At the r²SCAN+U level, MgFeHfVO6 in R3, #146 shows a volume of the unit cell (hexagonal axes) of 322.8 Å³, a number of formula units Z of 3 and a volume per atom of 10.76 Å³.

At the DFT-HSE06 level, K2VI5Br in I4mm, #107 shows a volume of the unit cell (Z = 2) of 714.1 Å³ and a volume per atom of 39.67 Å³.

At the r²SCAN+U level, Ca2VTcO6 in P21/c, #14 shows a volume of the unit cell (20 atoms) of 223.8 Å³ and a volume per atom of 11.19 Å³.

According to r²SCAN+rVV10, Ti2Ni3As4 in P-6m2, #187 has a volume of the unit cell of 134.4 Å³ and a number of formula units Z of 1.

According to DFT-PBEsol, VMo in Cmmm has a volume of the unit cell (Z = 2) of 56.49 Å³.

At the DFT-r2SCAN level, Pt6Ag5 in C2/m, #12 shows a volume of the unit cell (22 atoms) of 352.9 Å³.

At the HSE03 level, VCr in Imma, #74 shows a volume of the unit cell (Z = 4) of 96.05 Å³.

At the r²SCAN+rVV10 level, Rb2AgVSe4 in Fddd, #70 shows a volume of the unit cell (Z = 8) of 1928 Å³ and a volume per atom of 30.13 Å³.

At the r²SCAN+rVV10 level, Ca3AsN in Pnma shows a volume of the unit cell (Z = 4) of 422.4 Å³ and a volume per atom of 21.12 Å³.

According to DFT-PBE, Co (cobalt) in Fm-3m, #225 has a volume of the unit cell (4 atoms) of 43.61 Å³.

At the DFT-PBEsol level, Sr2ZnPAs in Cmc21, #36 shows a volume of the unit cell (20 atoms) of 509.2 Å³.

At the DFT-r2SCAN level, BaCaSi in P4/nmm, #129 shows a volume of the unit cell (6 atoms) of 202.7 Å³.

At the DFT-r2SCAN level, MgV2S4 in Pnnm shows a volume of the unit cell of 230.4 Å³ and a number of formula units Z of 2.

According to DFT-r2SCAN, Li2MgGeO4 (lithium magnesium germanate) in Pnma, #62 has a volume of the unit cell of 346.6 Å³ and a number of atoms in the cell of 32.

According to DFT-PBEsol, Cr3Pt in P63/mmc, #194 has a volume of the unit cell of 98.40 Å³ and a number of formula units Z of 2.

According to DFT-r2SCAN, Cd2Hg2S3Te in Pmmm, #47 has a volume of the unit cell of 181.9 Å³, a number of atoms in the cell of 8 and a volume per atom of 22.74 Å³.